Formula; Symmetry; Method; Yttrium 4d density of states at the Fermi energy per eV per yttrium atom; Zinc 3d density of states at the Fermi energy per eV per zinc atom; Arsenic 4s density of states at the Fermi energy per eV per arsenic atom; Arsenic 4p density of states at the Fermi energy per eV per arsenic atom
Y2ZnAs; #38; r²SCAN; 0.75; 0.013; 0.007; 0.054